DFT results

Within r2SCAN, tetragonal Ni6Cu2Ga in No. 136 is found to have a ρλ product along the least favorable axis of 10.4 ×10⁻¹⁶ Ω m² and a spin polarization P of the electric current of 62 %.

Na3Cl in P4/mmm was studied in r2SCAN+rVV10, where its ρλ product along the least favorable axis equals 154 ×10⁻¹⁶ Ω m².